Computed values

- ordered V$_{2}$Sn$_{0.5}$Si$_{0.5}$C in No. 187: DFT-r2SCAN bulk resistivity times mean free path along the axis where the product is largest 32.7 ×10⁻¹⁶ Ω m², spin polarization of the current -2 %
- ordered CaIn$_{0.5}$Ga$_{0.5}$ in No. 123: DFT-r2SCAN bulk resistivity times mean free path along the axis where the product is largest 11.8 ×10⁻¹⁶ Ω m²
- Ta$_{2}$PdTe$_{5}$ in No. 63: r2SCAN+rVV10 bulk resistivity times mean free path along the axis where the product is largest 407 ×10⁻¹⁶ Ω m²
- Ca2RhZn3 in R-3m: DFT-r2SCAN bulk resistivity times mean free path along the axis where the product is largest 19.2 ×10⁻¹⁶ Ω m²
- KAm$_{2}$F$_{8}$ in No. 12: DFT-r2SCAN bulk resistivity times mean free path along the axis where the product is largest 248 ×10⁻¹⁶ Ω m², spin polarization of the current 100 %
- ordered CaGa$_{0.8}$Al$_{0.2}$ in No. 123: DFT-r2SCAN bulk resistivity times mean free path along the axis where the product is largest 13.0 ×10⁻¹⁶ Ω m²
- Hf$_{2}$Pt$_{2}$CuZn in No. 72: DFT-r2SCAN bulk resistivity times mean free path along the axis where the product is largest 21.6 ×10⁻¹⁶ Ω m²
- ScZr$_{5}$N$_{6}$ in No. 12: DFT-r2SCAN bulk resistivity times mean free path along the axis where the product is largest 11.9 ×10⁻¹⁶ Ω m²
- Sc$_{4}$InN$_{2}$S in No. 187: DFT-r2SCAN bulk resistivity times mean free path along the axis where the product is largest 174 ×10⁻¹⁶ Ω m²
- MgIn$_{4}$Sn in No. 187: DFT-r2SCAN bulk resistivity times mean free path along the axis where the product is largest 8.91 ×10⁻¹⁶ Ω m²
- ordered Cu$_{3}$Ga$_{0.5}$Al$_{0.5}$ in No. 25: DFT-r2SCAN bulk resistivity times mean free path along the axis where the product is largest 9.21 ×10⁻¹⁶ Ω m²
- YAgAs$_{2}$ in No. 62: DFT-r2SCAN bulk resistivity times mean free path along the axis where the product is largest 534 ×10⁻¹⁶ Ω m²
- Fe$_{6}$GaSi in No. 123: DFT-r2SCAN bulk resistivity times mean free path along the axis where the product is largest 9.54 ×10⁻¹⁶ Ω m², spin polarization of the current 70 %
- Ta4Nb3Mo4 in C2/m: DFT-r2SCAN bulk resistivity times mean free path along the axis where the product is largest 9.04 ×10⁻¹⁶ Ω m²
- CoIrBi$_{6}$ in No. 12: r2SCAN+rVV10 bulk resistivity times mean free path along the axis where the product is largest 326 ×10⁻¹⁶ Ω m²
- Sc$_{2}$MnPd$_{5}$ in No. 55: DFT-r2SCAN bulk resistivity times mean free path along the axis where the product is largest 34.1 ×10⁻¹⁶ Ω m², spin polarization of the current 19 %
- Ca$_{3}$Ag$_{9}$In$_{2}$ in No. 71: DFT-r2SCAN bulk resistivity times mean free path along the axis where the product is largest 25.2 ×10⁻¹⁶ Ω m²
- Ba6Ag5Ge in Immm: DFT-r2SCAN bulk resistivity times mean free path along the axis where the product is largest 32.9 ×10⁻¹⁶ Ω m²
- Rh$_{2}$AgB in No. 166: DFT-r2SCAN bulk resistivity times mean free path along the axis where the product is largest 13.0 ×10⁻¹⁶ Ω m²
- Sc$_{2}$GaAs in No. 63: DFT-r2SCAN bulk resistivity times mean free path along the axis where the product is largest 86.6 ×10⁻¹⁶ Ω m²
- Ta$_{2}$NiAs in No. 38: DFT-r2SCAN bulk resistivity times mean free path along the axis where the product is largest 16.9 ×10⁻¹⁶ Ω m²
- Ca$_{4}$Au$_{3}$Bi in No. 139: DFT-r2SCAN bulk resistivity times mean free path along the axis where the product is largest 19.5 ×10⁻¹⁶ Ω m²
- La$_{3}$ZnSn in No. 12: DFT-r2SCAN bulk resistivity times mean free path along the axis where the product is largest 42.6 ×10⁻¹⁶ Ω m²
- Ti$_{5}$MoIr$_{4}$ in No. 123: DFT-r2SCAN bulk resistivity times mean free path along the axis where the product is largest 40.5 ×10⁻¹⁶ Ω m²